DFT results

Formula & Space group & Functional & Result \\
\hline
r-BN & R3m & DFT-LDA & effective mass of electrons 0.50 m_0 \\
orthorhombic F5 Hg1 Sc1 & Immm & r2SCAN+rVV10 & hole effective mass along the c axis 0.79 m_0; a-axis hole effective mass 2.3 m_0 \\